Simulation summary

According to PBEsol, cubic NiGaSn [F-43m, #216] has a volume of the conventional unit cell of 204.9 Å³ and a number of formula units Z of 4.
According to AM05, tetragonal GaTaO4 [I41/amd, #141] has a volume of the conventional unit cell of 266.2 Å³, a number of formula units Z of 4 and a volume per atom of 11.09 Å³.
At the r2SCAN level, Sr2GaSnS5 [Cmc21] shows a volume of the conventional unit cell (36 atoms) of 857.9 Å³.
At the PBE level, Ge5As3 [Pm-3m] shows a volume of the conventional unit cell (8 atoms) of 160.8 Å³.
At the r2SCAN level, tetragonal AgGaCl4 [I-4, #82] shows a volume of the conventional unit cell (12 atoms) of 342.3 Å³.
At the MS1 level, PbSiGe2 [Amm2] shows a volume of the conventional unit cell of 417.2 Å³ and a number of atoms in the cell of 16.
At the r2SCAN level, monoclinic CsPb(BF4)3 [Cm, #8] shows a volume of the conventional unit cell of 538.9 Å³ and a number of atoms in the cell of 34.
At the SevenNet-l3i5 (machine-learned potential) level, rhombohedral ScAlO3 [R3c, #161] shows a volume of the conventional unit cell (hexagonal axes) of 301.5 Å³ and a number of formula units Z of 6.